First-principles data

1. omega-phase Ti, +1.2% uniaxial strain along [1-100]: spline MEAM (force field) lowest optical phonon at the zone centre (negative if imaginary) 130.2 cm⁻¹
2. Ti3CuGa2(100) surface [Cmmm]: DFT-r2SCAN surface energy 1.75 J/m²
3. K5Y2Si4O13F [P2_1/m]: DFT-r2SCAN mean Bader charge (K) 0.86 e, mean Bader charge (Y) 2.31 e, mean Bader charge (Si) 3.31 e, mean Bader charge (O) -1.64 e, mean Bader charge (F) -0.86 e
4. Mg5Sn2Ge2 [Cmce]: DFT-r2SCAN field gradient Vzz (Sn) -19.6 ×10²¹ V/m², field gradient's asymmetry (Sn) 0.26, field gradient Vzz (Ge) 7.30 ×10²¹ V/m², field gradient's asymmetry (Ge) 0.09, quadrupole coupling size (Ge) 34.6 MHz, highest NQR line (Ge) 5.76 MHz
5. Li2MnCl5 [Cm]: r2SCAN+U shifted to the HSE06 gap calculated onset above band gap 0.26 eV, onset of direct absorption at 10 per μm 3.13 eV, direct absorption at 589 nm 0.00 per μm, efficiency of an ideal solar cell 0.5 μm thick by direct absorption 8.2 %
6. La3PdO [Pnma]: DFT-r2SCAN absorption of a small sphere in water (400 to 700 nm) 28 μm²/μm³, absorption of a small sphere in water (700 to 1350 nm) 5.7 μm²/μm³
7. SrU2S6 [P-31m]: r2SCAN+rVV10 calculated least direct gap 1.18 eV, calculated band gap with spin-orbit coupling 0.95 eV
8. MgPb3Sn2Te6 [P-1], neutral Te vacancy (next to 3 Pb and 3 Sn), 36-atom cell, from the pure elements: r2SCAN+rVV10 (remark: doubtful: it includes the strain energy of another functional's geometry) defect formation energy 2.39 eV
9. Sr2Ag7Ga [P-4m2]: DFT-r2SCAN calculated band gap 0.00 eV
10. IrCuZn6 [Pmm2]: DFT-r2SCAN volume 13.4 Å³ per atom
11. SrHfO3 [R-3], at 600 K: DFT-r2SCAN lattice thermal conductivity (a) 4.3 W/(m K), lattice thermal conductivity (b) 4.3 W/(m K), lattice thermal conductivity (c) 2.9 W/(m K)
12. ordered Mg0.75Zn0.25O [Cmmm]: AM05 calculated band gap 3.28 eV
13. LiPt7 [Fm-3m]: DFT-r2SCAN interband ε2 (0.5 eV) 135, interband ε2 (0.75 eV) 70, interband ε2 (1 eV) 48, interband ε2 (1.25 eV) 34, interband ε2 (1.5 eV) 25, interband ε2 (2 eV) 18
14. ZrAl3(001) on a BeTe(100) substrate: r2SCAN+rVV10 with HSE06 band edges (remark: this method failed a lab check: a barrier's change between two metals on one substrate) electron barrier 1.79 eV, hole barrier 0.590 eV
15. Ta3Mo8 [C2/m]: DFT-r2SCAN calculated band gap with spin-orbit coupling 0.00 eV
16. Sr2MnZnO2Se2 [Cm]: DFT-HSE06 calculated band gap 2.77 eV
17. La4CoO8 [Cmmm]: r2SCAN+U electron mass (along b) 1.9 m_e, electron mass (along a) 3.1 m_e, electron mass (along c) 17 m_e
18. Nb2P4O15 [P2_1], H(i) center: r2SCAN with HSE06 band edges zero phonon line (hole capture at charge 0) 4.35 eV, relaxation energy (hole capture at charge 0) 0.59 eV, mean phonon energy (hole capture at charge 0) 111 meV, lower bound on the Huang Rhys factor (hole capture at charge 0) 5.3, classical barrier to nonradiative capture (hole capture at charge 0) 6.05 eV, emission peak if radiative (hole capture at charge 0) 3.77 eV
19. Y4PdAu2Zn [R-3m], -1% uniaxial strain along [11-20]: DFT-r2SCAN volume 22.5 Å³ per atom
20. MgTlP [R-3m]: r2SCAN+rVV10 interband onset 1.56 eV, sunlight absorbed by an opaque piece 61 %, daylight through a 10 nm film 37 %, width of hyperbolic range 0.00 eV, mean interband ε2 from 800 to 2500 nm 0.27
21. ordered AlP0.5As0.5 [P3m1], on the lattice of Ga2PAs: DFT-HSE06 lowest optical phonon at the zone centre (negative if imaginary) 50.54 cm⁻¹
22. C20H10F10 [P-1]: r2SCAN+rVV10 electrons per atom (filled shells, C 2p) 2.5, band centre from the valence band top (filled shells, C 2p) -5.25 eV, electrons per atom (filled shells, H 1s) 0.7, band centre from the valence band top (filled shells, H 1s) -5.79 eV, electrons per atom (filled shells, F 2p) 5.1, band centre from the valence band top (filled shells, F 2p) -6.70 eV
23. Ni3B [Pnma]: DFT-r2SCAN rms displacement along one axis at 298 K (Ni) 0.068 Å, rms displacement along one axis at 298 K (B) 0.079 Å
24. La2NiPd3Ga4 [P-4m2]: DFT-r2SCAN permittivity at 633 nm (ε1) -8.6, permittivity at 633 nm (ε2) 14
25. Ge(110) covered by MgIn: DFT-r2SCAN interface energy 0.46 J/m²
26. Fe2Rh6B [Fm-3m]: DFT-r2SCAN unscreened plasma energy of free electrons 5.03 eV, lowest plasmon 20.83 eV, plasmonic quality −ε1/ε2 at 633 nm 0.41, sunlight absorbed by an opaque piece 30 %, daylight through a 10 nm film 13 %, mean interband ε2 from 800 to 2500 nm 59
27. BeAl2SiN4 [I-42m], Tm on Al's site, in the growth that favours it most: r2SCAN with HSE06 band edges formation energy with Fermi level at valence band top (charge +1) 2.05 eV, formation energy with Fermi level at valence band top (charge 0) 2.88 eV, formation energy with Fermi level at valence band top (charge -1) 8.41 eV
28. Ba2InGaN [P2_1/m]: r2SCAN+rVV10 elastic constant (C46) -0.7 GPa
29. In5AlP3Sb3 [Amm2], +1.6% uniaxial strain along [010]: DFT (LDA) calculated band gap 0.00 eV
30. W5RuIr6 [Immm]: DFT-r2SCAN states at the Fermi level 0.50 per eV per atom
31. HfSe3 [P2_1/m]: optB88-vdW (remark: doubtful: the smearing may have much effect on the result; without LO-TO splitting) top optical phonon 267 cm⁻¹ [expt.: highest zone-centre phonon 295 cm⁻¹ (298 K, Ag mode, Raman)]
32. Ca3Pd2Zn4 [C2/m]: DFT-r2SCAN plasma frequency 4.52 eV, rms Fermi velocity 5.30 ×10⁵ m/s, resistivity times mean free path 14.4 ×10⁻¹⁶ Ω m², lowest plasma frequency 4.07 eV, highest plasma frequency 5.08 eV, resistivity times mean free path along best axis 11.3 ×10⁻¹⁶ Ω m²